CrRh2Ge [Fm-3m] was studied in DFT (r2SCAN), where its interband ε2 (3 eV) equals 13 and its interband ε2 (5 eV) equals 14.